First-principles data

Bi2SbS4 (Imma) by LDA (remark: doubtful: it relaxed to a cell whose proportions differ from the given one's by over 8%) => volume of the conventional unit cell 710.5 Å³, number of atoms in the cell 28
Cu2S4SbTl (No. 40) by HSE => volume of the conventional unit cell (32 atoms) 775.7 Å³
Cd2CuGaS4 (No. 121) by GGA-PBEsol => volume of the conventional unit cell 342.9 Å³, number of formula units Z 2, volume per atom 21.43 Å³
ordered Cs1.5K0.5AgAs (No. 6) by PET-OMat-S (machine-learned potential) => volume of the conventional unit cell (8 atoms) 296.5 Å³
BBrF4Pb (No. 12) by r²SCAN+rVV10 => volume of the conventional unit cell 509.9 Å³, number of atoms in the cell 28
ordered MgTe0.25Se0.75 (No. 221) by PET-MAD-S 1.6 (machine-learned potential) => volume of the conventional unit cell (8 atoms) 176.3 Å³
CsSe3Sn (No. 2) by r²SCAN => volume of the conventional unit cell (Z = 2) 363.8 Å³, volume per atom 36.38 Å³
Zr6N5 (C2/m) by r²SCAN => volume of the conventional unit cell 290.6 Å³, number of atoms in the cell 22
simple cubic P by vdW-DF3-opt2 => volume of the conventional unit cell 14.71 Å³, number of atoms in the cell 1
GeO4Te (No. 65) by PET-MAD-S 1.6 (machine-learned potential) => volume of the conventional unit cell (12 atoms) 143.0 Å³
AlTa2Zr3 (No. 65) by r²SCAN+rVV10 => volume of the conventional unit cell (12 atoms) 240.5 Å³, volume per atom 20.04 Å³
TcP (P63/mmc) by r²SCAN => volume of the conventional unit cell (Z = 2) 56.16 Å³